compound  space group  theory  result
orthorhombic CrFe₂Zn  Cmmm  r²SCAN  hull distance 207 meV atom⁻¹; atomization energy per atom 3.41 eV per atom; DOS at the Fermi level 0.62 per eV per atom; bare linear specific-heat coefficient γb 5.80 mJ/(mol K²); density 7.94 g/cc
tetragonal Ba₂CuO₂Se  P4/mmm  r²SCAN  hull distance 18 meV atom⁻¹; atomization energy per atom 4.72 eV per atom; DOS at the Fermi level 0.14 per eV per atom; bare linear specific-heat coefficient γb 2.04 mJ/(mol K²); density 6.18 g/cc
CsFe2Se3  Cmcm  r2SCAN+rVV10  S_vib(50 K) 43.8 J/(mol K); S_vib(100 K) 100.8 J/(mol K); S_vib(200 K) 183.6 J/(mol K); S_vib(298 K) 238.8 J/(mol K); S_vib(600 K) 340.2 J/(mol K); S_vib(1000 K) 415.8 J/(mol K)
tetragonal TaW₇  P4/mmm  r²SCAN  S_vib(50 K) 16.0 J/(mol K); S_vib(100 K) 76.0 J/(mol K); S_vib(200 K) 184.0 J/(mol K); S_vib(298 K) 257.6 J/(mol K); S_vib(600 K) 392.8 J/(mol K); S_vib(1000 K) 494.4 J/(mol K)
Pd5Pt4  I4/mmm  r²SCAN  hull distance 52 meV atom⁻¹; atomization energy per atom 4.79 eV per atom; DOS at the Fermi level 1.41 per eV per atom; bare linear specific-heat coefficient γb 29.88 mJ/(mol K²); density 15.91 g/cc; formation energy per atom including spin-orbit coupling 0.013 eV per atom
NiAs-type SV  P6₃/mmc  PBEsol+DMFT  linear specific heat coefficient γ 6.720 mJ/(mol K²)
V12IrSi3  Pmmm  r²SCAN  hull distance 3 meV atom⁻¹; atomization energy per atom 5.34 eV per atom; DOS at the Fermi level 0.96 per eV per atom; bare linear specific-heat coefficient γb 36.3 mJ/(mol K²); density 7.11 g/cc; formation energy per atom including spin-orbit coupling -0.523 eV per atom
HfZrSbAs  P-3m1  r²SCAN  hull distance 0.0 meV atom⁻¹; atomization energy per atom 5.40 eV per atom; DOS at the Fermi level 0.26 per eV per atom; bare linear specific-heat coefficient γb 2.44 mJ/(mol K²); density 8.79 g/cc; formation energy per atom including spin-orbit coupling -1.031 eV per atom
monoclinic Cu₂S₂Sn  Pm  r²SCAN  S_vib(50 K) 41.5 J/(mol K); S_vib(100 K) 89.5 J/(mol K); S_vib(200 K) 157.5 J/(mol K); S_vib(298 K) 203.5 J/(mol K); S_vib(600 K) 287.5 J/(mol K); S_vib(1000 K) 351.0 J/(mol K)
CaCe3P4  Cmmm  r²SCAN  hull distance 5 meV atom⁻¹; atomization energy per atom 5.09 eV per atom; DOS at the Fermi level 1.50 per eV per atom; bare linear specific-heat coefficient γb 28.24 mJ/(mol K²); density 4.76 g/cc
CaInGaSn  Pmmm  r²SCAN  hull distance 109 meV atom⁻¹; atomization energy per atom 3.00 eV per atom; DOS at the Fermi level 0.40 per eV per atom; bare linear specific-heat coefficient γb 3.72 mJ/(mol K²); density 5.88 g/cc; formation energy per atom including spin-orbit coupling -0.351 eV per atom
monoclinic NbO₄Ti  C2/m  PBEsol+DMFT  linear specific heat coefficient γ 13.506 mJ/(mol K²)
monoclinic C₃Zr₄  C2/m  r²SCAN  hull distance 0.0 meV atom⁻¹; atomization energy per atom 7.45 eV per atom; DOS at the Fermi level 0.26 per eV per atom; bare linear specific-heat coefficient γb 4.20 mJ/(mol K²); density 6.33 g/cc
Nd2MgSnO6  P21/c  r²SCAN  isochoric heat capacity CV at T = 50 K 30 J/(mol K); isochoric heat capacity CV at T = 100 K 81 J/(mol K); isochoric heat capacity CV at T = 200 K 158 J/(mol K); isochoric heat capacity CV at T = 298 K 197 J/(mol K); isochoric heat capacity CV at T = 600 K 234 J/(mol K); isochoric heat capacity CV at T = 1000 K 244 J/(mol K)
tetragonal TeZr₃  P4₂/n  r²SCAN  hull distance 13 meV atom⁻¹; atomization energy per atom 5.40 eV per atom; DOS at the Fermi level 0.75 per eV per atom; bare linear specific-heat coefficient γb 7.04 mJ/(mol K²); density 7.28 g/cc; formation energy per atom including spin-orbit coupling -0.559 eV per atom
hexagonal B₂CaLaNi₆Pt₂  P6/mmm  r²SCAN  hull distance 15 meV atom⁻¹; atomization energy per atom 5.35 eV per atom; DOS at the Fermi level 0.26 per eV per atom; bare linear specific-heat coefficient γb 7.3 mJ/(mol K²); density 9.69 g/cc; formation energy per atom including spin-orbit coupling -0.539 eV per atom